Computed values

Compound  Space group  Case  Theory  Remark  Result
Na<sub>3</sub>GaSe<sub>3</sub>  P2<sub>1</sub>/c, No. 14  -  r2SCAN+rVV10  -  C46 3.5 GPa
Ba<sub>3</sub>Sc<sub>2</sub>TeO<sub>9</sub>  P6<sub>3</sub>mc, No. 186  temp. 600 K  DFT-r2SCAN  -  cubic-to-harmonic force ratio in percent at classical thermal displacements 21; percent 4-phonon contribution to τ⁻¹ of heat-carrying phonons 25; percent of lattice heat conduction due to interband phonon tunneling 48
Pd<sub>5</sub>Zn<sub>2</sub>Al  I4/mmm, No. 139  -  DFT-r2SCAN  -  absolute value of eQV_zz/h at the aluminum nucleus 1.20 MHz; highest Al NQR frequency 0.361 MHz
HoI<sub>2</sub>Br  C2/m, No. 12  -  r2SCAN+rVV10  4f levels left out  E_above_hull 9 meV per atom; density 5.19 g cm⁻³; formation enthalpy with spin-orbit coupling -1.756 eV atom⁻¹